Calculated properties

* HfZrO4 in Pc, vacancy of O next to a vacancy of Zr, an ordered alloy: HSE06 defect magnetic moment μ in the q = -2 state 0 μB, defect magnetic moment μ in the q = -3 state 1 μB, defect magnetic moment μ in the q = -4 state 0 μB